| Compound | Symmetry | Functional | Result |
|---|---|---|---|
| MnFe3Co | Cm | PBEsol+DMFT | Sommerfeld coefficient γ 34.370 mJ/(mol K²) |
| ScZr14Ti | Amm2 | DFT-r2SCAN | energy above the hull (EAH) 76 meV per atom; E_coh per atom 5.46 eV atom⁻¹; electronic density of states at the Fermi level N(EF) 1.18 per eV per atom; γ_bare 44.5 mJ/(mol K²); ρ_calc 6.16 g cm⁻³ |
| Sc3Bi2As | Fddd | r²SCAN+rVV10 | energy above the hull (EAH) 33 meV per atom; E_coh per atom 4.55 eV atom⁻¹; electronic density of states at the Fermi level N(EF) 0.16 per eV per atom; γ_bare 2.28 mJ/(mol K²); ρ_calc 7.10 g cm⁻³; ΔHf (incl. SOC) -1.071 eV atom⁻¹ |
| TaVWMo3 | P21/m | DFT-r2SCAN | energy above the hull (EAH) 62 meV per atom; E_coh per atom 6.34 eV atom⁻¹; electronic density of states at the Fermi level N(EF) 0.49 per eV per atom; γ_bare 6.96 mJ/(mol K²); ρ_calc 12.46 g cm⁻³; ΔHf (incl. SOC) -0.085 eV atom⁻¹ |